PBEsol+U predicts that rhombohedral CaUO4 has a calculated Eg (direct) of 2.455 eV.
r2SCAN+rVV10 gives Fm-3m ScAs(100) on Pbcn CaNb2O6(100) a shortest film–substrate distance of 2.34 Å and an interface dipole potential of 3.19 eV.
r2SCAN+U gives Cr1 Nb1 O4 in #109 an energy released on reaction with ice of 0.09 eV per molecule.
r²SCAN predicts that hexagonal TaSi2 has an elongation ratio of the Wulff shape of 1.08, an equilibrium morphology flatness of 1, a weighted surface energy of the Wulff shape of 2.06 J/m^2, an energy of formation of a 5 nm nanocrystal of -0.219 eV atom⁻¹ and a sphericity of the Wulff shape of 0.95.
HSE06 gives Cd1 Co1 Rh1 Sc1 in #44 a net magnetization of 0.3 μ_B/atom.
r²SCAN gives Ge1 Pt2 Sr2 in #43 an optical dielectric constant (real part, 633 nm) of -3.1 and an optical dielectric constant (imaginary part, 633 nm) of 13.
r2SCAN+U predicts that Cu1 La4 Mn3 O12 in #2 has a calculated E_CBM − E_VBM in the gapped spin channel of 2.72 eV.
r2SCAN+rVV10 predicts that a TaS2(0001) [P6_3/mmc]/Y3Al5O12(100) [Ia-3d] junction has a shortest film–substrate distance of 1.54 Å and an interface dipole potential of 1.20 eV.